Simulation summary

formula	symmetry	case	theory	remark	result
MnFeSi	P3m1, #156	-	HSE	-	computed band gap 0.00 eV
ordered Hg₀.₂₅Zn₀.₇₅S₀.₇₅Se₀.₂₅	P3m1, #156	-	PET-OMAD-S (machine-learned potential)	-	bulk modulus 66 GPa
Hf₆C₃N₂O (1 0 0) surface	C2/m, #12	film thickness 13.7 Å	GGA-PBEsol	-	surface energy 2.11 J/m2
wolframite-type GaTaO4	P2/c	Si on Ga's site, in the growth that favours it most	r²SCAN with HSE06 band edges	-	formation energy with Fermi level at valence band top (charge +1) -2.67 eV; formation energy with Fermi level at valence band top (charge 0) 1.82 eV; formation energy with Fermi level at valence band top (charge -1) 6.81 eV
ScAlN2	R3m	+1% biaxial strain in the (0001) plane	GGA-PBEsol	-	computed smallest direct gap 3.049 eV
La₂SnO₂S₃ (0 1 0) surface	Pnma, #62	terminated by a half layer of SnS over S, from the bulk band edges	HSE	-	surface ionization energy 6.34 eV
DyPtAl	Pnma	-	r²SCAN	-	field gradient Vzz (Al) -1.15 ×10²¹ V/m²; field gradient's asymmetry (Al) 0.66; quadrupole coupling size (Al) 4.08 MHz; highest NQR line (Al) 1.14 MHz
Ga₀.₆₂₅Al₀.₃₇₅Sb/Ga₀.₈₇₅Al₀.₁₂₅Sb heterostructure (substrate: InAs(001))	-	-	HSE06 + SOC	-	electron barrier from the first layer into the second -0.224 eV; hole barrier from the first layer into the second -0.107 eV; computed first layer's gap 1.06 eV; computed second layer's gap 0.733 eV
NiB₄O₇	Cmcm, #63	-	r²SCAN+U shifted to the HSE06 gap	-	refractive index at 589 nm (along a) 1.75; refractive index at 589 nm (along b) 1.75; refractive index at 589 nm (along c) 1.77
HfTaSe₄	C2/m, #12	-	r²SCAN+rVV10	-	elastic constant (C46) -13.5 GPa
Mg₃(TeO₃)₂Cl₂	C2/m, #12	-	r²SCAN+rVV10	-	hole density of states mass 10 m_e; effective density of valence states at 300 K 8.4e+20 per cm³; distance to the next valence band 0.14 eV
Li₂UNbO₆	P2₁/c, #14	-	r²SCAN+U shifted to the HSE06 gap	-	refractive index at 589 nm (at 8° from a) 2.20; refractive index at 589 nm (nearly perpendicular to the ab plane) 2.22; refractive index at 589 nm (along b) 2.23
MgTa2O6	P42/mnm	temperature: 300	Boltzmann equation in PET-MAD, on a structure that the potential relaxed and DFT didn't	-	mean lattice thermal conductivity at 300 K by the Boltzmann equation in a learned potential 3.81 W/(m K); lattice thermal conductivity in its best direction at 300 K by the Boltzmann equation in a learned potential 3.96 W/(m K); lattice thermal conductivity in its worst direction at 300 K by the Boltzmann equation in a learned potential 3.73 W/(m K); ratio of the best direction's lattice thermal conductivity to the worst's at 300 K by the Boltzmann equation in a learned potential 1.06; mean lattice thermal conductivity with one isotope of each element at 300 K by the Boltzmann equation in a learned potential 3.82 W/(m K); mean width of the phonons, as a share of their frequency, at 300 K by the Boltzmann equation in a learned potential 5.41 %
ordered Ga₀.₅Al₀.₅P₀.₂₅As₀.₇₅	Amm2, #38	substitutional Sn on the Al site (SnAl) (next to 2 As and 2 P), 1 out of 8	WC	doubtful: it includes the strain energy of another functional's geometry	substitution energy 1.62 eV
CuCr₄VS₈	R3m, #160	-	r²SCAN	-	largest atomic moment 3.04 μB; magnetisation 0.66 T; size of the spin polarisation at Fermi level 100 %; lead of parallel spins over the best other order 29.6 meV per magnetic atom
AgCuCdSnSe₄	I4̄, #82	-	r²SCAN+rVV10	-	elastic constant (C16) -0.1 GPa
AgIn(HPO₄)₂	P2₁/c, #14	-	r²SCAN	-	electron density of states mass 0.49 m_e; effective density of conduction states at 300 K 8.5e+18 per cm³; distance to the next conduction band 0.55 eV; hole density of states mass 23 m_e; effective density of valence states at 300 K 2.7e+21 per cm³; distance to the next valence band 0.00 eV
FePd₆Pt₃	P2₁/m, #11	-	r²SCAN	-	nearest neighbours (Fe–Pd) 2.62 Å; nearest neighbours (Pd–Pd) 2.68 Å; nearest neighbours (Pd–Pt) 2.74 Å; nearest neighbours (Pt–Pt) 2.75 Å
La3AgGeS7	P63	holes	r²SCAN + SOC	-	highest power factor over relaxation time (300 K) 7.5 ×10¹⁰ W/(m K² s); highest power factor over relaxation time (600 K) 12 ×10¹⁰ W/(m K² s); highest power factor over relaxation time (900 K) 14 ×10¹⁰ W/(m K² s)
Zr₄C₂P	Cmcm, #63	-	r²SCAN	-	states at the Fermi level 0.30 per eV per atom
ordered Hf₀.₅Zr₀.₅Se₁.₇₅Te₀.₂₅	Pm, #6	-1.5% uniaxial strain parallel to [100]	HSE06+D3	-	lattice constant a 6.442 Å; lattice constant b 3.802 Å; lattice constant c 12.85 Å; density 6.437 g/cm³; mean distance to the nearest neighbour 2.671 Å; shortest distance from Hf to its first shell of neighbours 2.639 Å
Li₂BeSiS₄	I4̄, #82	-	r²SCAN	-	mean electron effective mass 0.44 m_e
RbKS	Pnma	S vacancy	DD-RSH-CAM	further charges may be stable	transition level above valence band (+2/+1) 2.02 eV; transition level below conduction band (+2/+1) 2.70 eV; transition level above valence band (+1/0) 3.40 eV; transition level below conduction band (+1/0) 1.32 eV
ordered Ba₀.₂₅Sr₀.₇₅PtTe	C2/m, #12	-1% uniaxial strain parallel to [010]	HISS	-	volume 26.9 Å³/atom
SrIn3	Cmcm	-	r²SCAN	-	plasma frequency 4.16 eV; rms Fermi velocity 7.28 ×10⁵ m/s; resistivity times mean free path 22.3 ×10⁻¹⁶ Ω m²; lowest plasma frequency 3.67 eV; highest plasma frequency 4.39 eV; resistivity times mean free path along best axis 20.3 ×10⁻¹⁶ Ω m²
Tl₂SnCl₄F₂	C2/m, #12	-	HSE06+D3	-	net magnetic moment 0.00 μB/atom
HfPdSi	Pnma, #62	hole-type charge carriers	HSE06 + SOC	-	Seebeck coefficient at 900 K (doping 1e+18 per cm³) -7 μV/K; Seebeck coefficient at 900 K (doping 1e+19 per cm³) -5 μV/K; Seebeck coefficient at 900 K (doping 1e+20 per cm³) 9 μV/K; Seebeck coefficient at 900 K (doping 1e+21 per cm³) 66 μV/K
C₂₀H₃₀MnN₁₆O₄S₂	P1̄, #2	-	r²SCAN+rVV10	-	mean Bader basin volume (Mn) 10.2 Å³; mean Bader basin volume (C) 8.9 Å³; mean Bader basin volume (O) 17.2 Å³; mean Bader basin volume (N) 13.3 Å³; mean Bader basin volume (H) 6.2 Å³; mean Bader basin volume (S) 32.8 Å³
Sr2Rh4SbAs3	P-4m2	-	r²SCAN	-	net magnetic moment 0.07 μB/atom
8H-silicon carbide	-	-	r²SCAN	-	hydrostatic piezoelectric coefficient 0.0 pC/N; least principal strain coefficient in a field along the polar axis 0.0 pC/N; largest piezoelectric shear coefficient 0.2 pC/N; largest coupling of a shear thickness vibration 0.0 %
Ta₈VC₄S₈	R3̄m, #166	-	r²SCAN	-	largest spin moment within a sphere 2.17 μB
RaSrSeTe	R3m, #160	-	r²SCAN	-	lattice constant a 4.776 Å; lattice constant c 23.59 Å; density 5.563 g/cm³; mean distance to the nearest neighbour 3.311 Å; mean distance from Sr to its 6 nearest neighbours 3.298 Å